## CaCO3(10−14)–Rh(001) interface
r²SCAN+rVV10 results
remark: this method failed a lab check: a work of adhesion's change between two substrates
work of separation W_sep: 0.920 J/m^2
work of adhesion (capped at twice the metal surface energy): 0.923 J/m^2
contact angle (CA): 134 degrees

## Pd6PtGe2 (palladium platinum germanide) (space group R-3m, #166)
r2SCAN results
abs. cross section per particle volume (small sphere in water, 400–700 nm): 18 μm²/μm³
abs. cross section per particle volume (small sphere in water, 700–1350 nm): 4.5 μm²/μm³

## TiSHCl (space group R3m)
r²SCAN+D3(BJ) results
m_e*: 1.68 m_e

## Zr2SnPtSe8 (zirconium tin platinum selenide) (space group P3m1, #156), neutral Pt antisite on the Zr site (site 1 of 2), 36-atom cell, from the pure elements
MS-PBEl results
remark: doubtful: it includes the strain energy of another functional's geometry
formation enthalpy: 3.67 eV